r2SCAN meta-GGA gives monoclinic SrCaAuZn3 (Cm, monoclinic) a unit-cell volume (12 atoms) of 266.3 Å³ and a volume per atom of 22.19 Å³.